Calculated properties

compound, symmetry, system, theory, p-type carrier mobility at 900 K computed with AMSET [cm²/(V s)], hole drift mobility along the second-best axis at T = 900 K from AMSET [cm²/(V s)], relative contribution of polar optical phonons to hole scattering in the pure crystal at 900 K [%], "1/τ_POP (holes, pure crystal, 900 K) [per ps]", AMSET carrier mobility at a p-type doping level of 10¹⁹ cm⁻³ and T = 900 K [cm²/(V s)], "σ (p = 10¹⁹ cm⁻³, 900 K, AMSET) [S/cm]"
Ag2CdGeS4, "P-42m, tetragonal", "temperature: 900, bands: hse06, carriers: holes, doping: 19", "AMSET without the carriers' screening of phonons (r2SCAN's bands fitted to HSE06's, with spin-orbit coupling)", 3, 4, 92, 331.2, 3, 5